Calculated properties

| Crystal | Symmetry | Theory | Remark | Result | measured |
|---|---|---|---|---|---|
| Mn2Sn | P63/mmc | r2SCAN meta-GGA | - | maximum atomic magnetic moment μ_max 4.04 μB; saturation magnetic polarisation Js 0.00 T; absolute value of the spin polarization at EF 0.00 %; ferromagnetic stabilization energy relative to the lowest competing magnetic order -49 meV per magnetic atom | saturation magnetisation 0.59 T (at liquid air temperature) |
| FeNa2Cl4 | No. 55 | r2SCAN+U+rVV10 | - | maximum atomic magnetic moment μ_max 3.60 μB; saturation magnetic polarisation Js 0.00 T; ferromagnetic stabilization energy relative to the lowest competing magnetic order -1 meV per magnetic atom | - |
| AlFeBP3O12 | No. 147 | PBE0 | the magnetic order is undecided | maximum atomic magnetic moment μ_max 4.03 μB; saturation magnetic polarisation Js 0.00 T | - |
| IrO3 | Pnna | r2SCAN meta-GGA | the magnetic order is undecided | maximum atomic magnetic moment μ_max 0.36 μB; saturation magnetic polarisation Js 0.00 T; ferromagnetic stabilization energy relative to the lowest competing magnetic order -3 meV per magnetic atom | - |
| BiNi2Mg | No. 143 | r2SCAN+rVV10 | the magnetic order is undecided | maximum atomic magnetic moment μ_max 0.84 μB; saturation magnetic polarisation Js 0.12 T; absolute value of the spin polarization at EF 33 %; ferromagnetic stabilization energy relative to the lowest competing magnetic order 0.0 meV per magnetic atom | - |
| Sc2TiMn | Fm-3m | r2SCAN meta-GGA | - | maximum atomic magnetic moment μ_max 4.04 μB; saturation magnetic polarisation Js 0.06 T; absolute value of the spin polarization at EF 12 %; ferromagnetic stabilization energy relative to the lowest competing magnetic order -370.7 meV per magnetic atom | - |
| GdAsO3 | Pnma | r2SCAN meta-GGA | the magnetic order is undecided | maximum atomic magnetic moment μ_max 6.87 μB; saturation magnetic polarisation Js 0.00 T; ferromagnetic stabilization energy relative to the lowest competing magnetic order 0.0 meV per magnetic atom | - |
| Fe8La2Sr2Ge3Si5 | No. 99 | r2SCAN meta-GGA | - | maximum atomic magnetic moment μ_max 2.63 μB; saturation magnetic polarisation Js 0.00 T; absolute value of the spin polarization at EF 0.00 %; ferromagnetic stabilization energy relative to the lowest competing magnetic order -11 meV per magnetic atom | - |
| V2Bi2O7 | No. 9 | r2SCAN+U | - | maximum atomic magnetic moment μ_max 0.82 μB; saturation magnetic polarisation Js 0.17 T; ferromagnetic stabilization energy relative to the lowest competing magnetic order 4 meV per magnetic atom | - |
| Mn2CoO5 | No. 74 | r2SCAN+U | - | maximum atomic magnetic moment μ_max 2.69 μB; saturation magnetic polarisation Js 0.41 T; ferromagnetic stabilization energy relative to the lowest competing magnetic order -36 meV per magnetic atom | - |
| VSi28C3 | I-43m | B3LYP | - | maximum atomic magnetic moment μ_max 2.11 μB; saturation magnetic polarisation Js 0.05 T; ferromagnetic stabilization energy relative to the lowest competing magnetic order 24 meV per magnetic atom | - |
| CaFeSnSb2P6O24 | No. 146 | r2SCAN+U | the magnetic order is undecided | maximum atomic magnetic moment μ_max 3.46 μB; saturation magnetic polarisation Js 0.10 T; ferromagnetic stabilization energy relative to the lowest competing magnetic order 0.0 meV per magnetic atom | - |
| MoUO5 | No. 54 | r2SCAN+U | - | maximum atomic magnetic moment μ_max 0.89 μB; saturation magnetic polarisation Js 0.00 T; ferromagnetic stabilization energy relative to the lowest competing magnetic order -6.3 meV per magnetic atom | - |
| Mn2Al5 | P63/mmc | r2SCAN meta-GGA | - | maximum atomic magnetic moment μ_max 2.51 μB; saturation magnetic polarisation Js 0.00 T; absolute value of the spin polarization at EF 0.00 %; ferromagnetic stabilization energy relative to the lowest competing magnetic order -34 meV per magnetic atom | - |
| OsMg2Li3O6 | No. 70 | HSE06 hybrid DFT | - | maximum atomic magnetic moment μ_max 1.46 μB; saturation magnetic polarisation Js 0.00 T; ferromagnetic stabilization energy relative to the lowest competing magnetic order -10 meV per magnetic atom | - |
| Fe4VTiSi2 | No. 166 | r2SCAN meta-GGA | - | maximum atomic magnetic moment μ_max 1.00 μB; saturation magnetic polarisation Js 0.00 T; absolute value of the spin polarization at EF 0.00 %; ferromagnetic stabilization energy relative to the lowest competing magnetic order -24 meV per magnetic atom | - |